Task: estimate the PBEsol result for V2O3 (space group R-3).
Answer: volume of the conventional unit cell (hexagonal axes) 290.6 Å³, number of formula units Z 6 and volume per atom 9.686 Å³